Hf2Pd2Au (Cmcm) by r²SCAN => distance to the convex hull 33 meV per atom, cohesive energy 5.59 eV/atom, density of states at the Fermi level 0.50 per eV per atom, γ_band 5.95 mJ/(mol K²), crystallographic density Dx 14.24 g/cm3, E_form (SOC) -0.742 eV/atom
LiTi2N3 (Cmcm, no. 63) by r2SCAN, quasi-harmonic to first order, at constant pressure, with the electrons' part, if any => r2SCAN isobaric heat capacity at 300 K 106.8 J/(mol K)
CaHfAs2 (R-3m, no. 166) by r²SCAN => distance to the convex hull 0.0 meV per atom, cohesive energy 4.90 eV/atom, density of states at the Fermi level 0.11 per eV per atom, γ_band 1.00 mJ/(mol K²), crystallographic density Dx 6.72 g/cm3, E_form (SOC) -1.358 eV/atom
SrMg5P4 (P-3m1, no. 164) by r²SCAN => vib. entropy (50 K) 16 J/(mol K), vib. entropy (100 K) 69 J/(mol K), vib. entropy (200 K) 180 J/(mol K), vib. entropy (298 K) 265 J/(mol K), vib. entropy (600 K) 429 J/(mol K), vib. entropy (1000 K) 554 J/(mol K)
La2Pt4Ge3P (P-4m2) by r²SCAN => distance to the convex hull 45 meV per atom, cohesive energy 5.61 eV/atom, density of states at the Fermi level 0.57 per eV per atom, γ_band 13.3 mJ/(mol K²), crystallographic density Dx 11.32 g/cm3, E_form (SOC) -1.031 eV/atom
CaLaIn2 (P4/mmm, no. 123) by r²SCAN => distance to the convex hull 13 meV per atom, cohesive energy 3.31 eV/atom, density of states at the Fermi level 0.57 per eV per atom, γ_band 5.40 mJ/(mol K²), crystallographic density Dx 5.73 g/cm3
LiBa4Y2Cu5O14 (Fmm2, no. 42) by r²SCAN => distance to the convex hull 7 meV per atom, cohesive energy 5.10 eV/atom, density of states at the Fermi level 0.19 per eV per atom, γ_band 12.0 mJ/(mol K²), crystallographic density Dx 6.18 g/cm3
YInAl2 (P4/mmm, no. 123) by r²SCAN => distance to the convex hull 64 meV per atom, cohesive energy 3.85 eV/atom, density of states at the Fermi level 0.34 per eV per atom, γ_band 3.20 mJ/(mol K²), crystallographic density Dx 5.13 g/cm3
Y2Ni16Ga (R3m) by r²SCAN => distance to the convex hull 29 meV per atom, cohesive energy 4.72 eV/atom, density of states at the Fermi level 1.06 per eV per atom, γ_band 47.3 mJ/(mol K²), crystallographic density Dx 8.39 g/cm3
HfNb3Cr8 (P3m1) by r²SCAN => distance to the convex hull 144 meV per atom, cohesive energy 4.32 eV/atom, density of states at the Fermi level 0.58 per eV per atom, γ_band 16.6 mJ/(mol K²), crystallographic density Dx 8.61 g/cm3, E_form (SOC) 0.141 eV/atom
Ag2HgGeTeSe3 (Cm, no. 8) by r2SCAN+rVV10 => distance to the convex hull 30 meV per atom, cohesive energy 2.90 eV/atom, density of states at the Fermi level 0.005 per eV per atom, γ_band 0.096 mJ/(mol K²), crystallographic density Dx 6.53 g/cm3, E_form (SOC) -0.183 eV/atom
a-Se0.57Ge0.25Sb0.18 by r2SCAN+rVV10 (remark: a learned potential made the glass) => vibrational entropy at 300 K 5.05 k_B per atom, zero-point energy per atom 25.1 meV per atom
CaCuSi (Imm2, no. 44) by r²SCAN => distance to the convex hull 2 meV per atom, cohesive energy 3.98 eV/atom, density of states at the Fermi level 0.33 per eV per atom, γ_band 2.34 mJ/(mol K²), crystallographic density Dx 4.00 g/cm3
Sc2Pt4GeSi (Amm2, no. 38) by r²SCAN => distance to the convex hull 7 meV per atom, cohesive energy 6.04 eV/atom, density of states at the Fermi level 0.27 per eV per atom, γ_band 5.12 mJ/(mol K²), crystallographic density Dx 12.41 g/cm3, E_form (SOC) -1.100 eV/atom
PdNi2 (P-3m1, no. 164), +0.75% biaxial strain in the (0001) plane by PBEsol+DMFT => electronic specific-heat coefficient γ 78.54 mJ/(mol K²)
Ca3Pd7Si4 (C2/m, no. 12) by r²SCAN => distance to the convex hull 42 meV per atom, cohesive energy 4.62 eV/atom, density of states at the Fermi level 0.43 per eV per atom, γ_band 14.3 mJ/(mol K²), crystallographic density Dx 6.77 g/cm3